Calculated properties

Within r2SCAN, RbAg2PO4 in I-42m is found to have a modulus of rigidity (G) of 24 GPa and a Young's modulus of 64 GPa.